{"compound": "InIrLi₂", "space_group": "#216", "method": "DFT (r2SCAN)", "ε1 at 633 nm": -12, "ε2 at 633 nm": 14}
{"compound": "Ag₃Ga₉In", "space_group": "#12", "method": "DFT (r2SCAN)", "ε1 at 633 nm": -39, "ε2 at 633 nm": 26}
{"compound": "AuPd₃Sc₄", "space_group": "#166", "method": "DFT (r2SCAN)", "ε1 at 633 nm": -5.1, "ε2 at 633 nm": 5.2}
{"compound": "Cu₄Si₃Y", "space_group": "#123", "method": "DFT (r2SCAN)", "ε1 at 633 nm": -2.6, "ε2 at 633 nm": 11}
{"compound": "As₂BaZn", "space_group": "#63", "method": "r2SCAN+rVV10", "ε1 at 633 nm": 7.4, "ε2 at 633 nm": 5.3}
{"compound": "Al₂Cu₈Zn", "space_group": "#2", "method": "DFT (r2SCAN)", "ε1 at 633 nm": -13, "ε2 at 633 nm": 3.0}
{"compound": "AlPdSm", "space_group": "#62", "method": "DFT (r2SCAN)", "ε1 at 633 nm": -3.6, "ε2 at 633 nm": 18}
{"compound": "CaCuZn₃", "space_group": "#63", "method": "DFT (r2SCAN)", "ε1 at 633 nm": -10, "ε2 at 633 nm": 17}
{"compound": "Al₅CaCu₃", "space_group": "#63", "method": "DFT (r2SCAN)", "ε1 at 633 nm": -3.8, "ε2 at 633 nm": 26}
{"compound": "BLa₂PdPt₆", "space_group": "#166", "method": "DFT (r2SCAN)", "ε1 at 633 nm": -0.18, "ε2 at 633 nm": 20}
{"compound": "B₇NiTa₃", "space_group": "#63", "method": "DFT (r2SCAN)", "ε1 at 633 nm": 1.7, "ε2 at 633 nm": 26}
{"compound": "BaPd5Au7", "space_group": "Imm2", "method": "DFT (r2SCAN)", "ε1 at 633 nm": -4.4, "ε2 at 633 nm": 14}